Simulation summary

When AgWCl$_6$ (P$\bar{1}$, triclinic) is calculated with r2SCAN+U+rVV10, the volume magnetization μ$_{0M}$ is 0.062 T.
When TlBa$_3$F$_9$ (R$\bar{3}$m, rhombohedral) is calculated with r²SCAN, the magnetic moment is 0.00 μ_B/atom.
When rhombohedral Ba$_3$Nb$_2$O$_8$(01$\bar{1}$2) on a tetragonal CaMoO$_4$(101) substrate is calculated with r2SCAN+rVV10 with HSE06 band edges, the hole barrier from Ba$_3$Nb$_2$O$_8$ into CaMoO$_4$ is -0.0905 eV and the electron barrier from CaMoO$_4$ into Ba$_3$Nb$_2$O$_8$ is 1.28 eV.
We ran GGA-PBEsol on Bi$_2$VSbO$_8$ (I$\bar{4}$, tetragonal) and found that its average volume per atom is 13.1 Å³ per atom.